Computed values

BaGa<sub>2</sub>SiS<sub>6</sub> (P1, #1) / r2SCAN meta-GGA / gap slope with pressure: -86.5 meV/GPa / theoretical gap slope with log volume: 3.13 eV / theoretical least direct gap slope with log volume: 2.83 eV / hydrostatic bulk modulus: 36.2 GPa
AgGa2O2(PO4) (C2/c) / r2SCAN meta-GGA / gap slope with pressure: 10.4 meV/GPa / theoretical gap slope with log volume: -1.03 eV / theoretical least direct gap slope with log volume: -0.35 eV / hydrostatic bulk modulus: 98.6 GPa
Cu<sub>15</sub>Nb<sub>2</sub>V<sub>3</sub>S<sub>20</sub> (P-42m, #111) / r2SCAN meta-GGA / gap slope with pressure: 16.9 meV/GPa / theoretical gap slope with log volume: -0.76 eV / hydrostatic bulk modulus: 45.1 GPa
Er3Al5O12 (Ia-3d) / r2SCAN meta-GGA (remark: 4f levels left out) / gap slope with pressure: 3.3 meV/GPa / theoretical gap slope with log volume: -0.63 eV / theoretical least direct gap slope with log volume: -0.63 eV / hydrostatic bulk modulus: 194 GPa
Na<sub>2</sub>AgInF<sub>6</sub> (R3, #146) / r2SCAN meta-GGA / gap slope with pressure: -17.6 meV/GPa / theoretical gap slope with log volume: 0.81 eV / theoretical least direct gap slope with log volume: 0.71 eV / hydrostatic bulk modulus: 46.0 GPa
Mn<sub>2</sub>P<sub>4</sub>O<sub>13</sub> (P2<sub>1</sub>/c, #14) / r2SCAN+U / gap slope with pressure: -11.8 meV/GPa / theoretical gap slope with log volume: 0.59 eV / theoretical least direct gap slope with log volume: 0.52 eV / log moment slope with log volume: 0.09 / hydrostatic bulk modulus: 49.7 GPa
Hf<sub>2</sub>Ru<sub>3</sub>Sb<sub>2</sub> (R3m, #160) / r2SCAN meta-GGA / gap slope with pressure: 7.0 meV/GPa / theoretical gap slope with log volume: -1.32 eV / hydrostatic bulk modulus: 188 GPa
RuO<sub>4</sub> (ruthenium tetraoxide) (P-43n, #218) / r2SCAN+rVV10 / gap slope with pressure: -81.9 meV/GPa / theoretical gap slope with log volume: 1.40 eV / theoretical least direct gap slope with log volume: 1.40 eV / hydrostatic bulk modulus: 17.1 GPa